First-principles data

C18H48GeSi4 in R3 / r2SCAN+rVV10 / rate of change of the band gap with pressure 150 meV/GPa / calculated derivative of the band gap with respect to ln V -1.53 eV / calculated direct band gap deformation potential ∂Eg,dir/∂ln V -1.79 eV / bulk modulus under hydrostatic loading 10.2 GPa
BaSr2ZrO5 in Immm / DFT-r2SCAN / rate of change of the band gap with pressure 10.7 meV/GPa / calculated derivative of the band gap with respect to ln V -1.16 eV / calculated direct band gap deformation potential ∂Eg,dir/∂ln V -1.20 eV / bulk modulus under hydrostatic loading 109 GPa
CsPd2Cl5 in Pnma / r2SCAN+rVV10 / rate of change of the band gap with pressure -45.6 meV/GPa / calculated derivative of the band gap with respect to ln V 0.79 eV / calculated direct band gap deformation potential ∂Eg,dir/∂ln V 0.67 eV / bulk modulus under hydrostatic loading 17.3 GPa
Ba5Re3O15Br in P6_3cm / DFT-r2SCAN / rate of change of the band gap with pressure 14.6 meV/GPa / calculated derivative of the band gap with respect to ln V -0.85 eV / calculated direct band gap deformation potential ∂Eg,dir/∂ln V -0.75 eV / bulk modulus under hydrostatic loading 58.3 GPa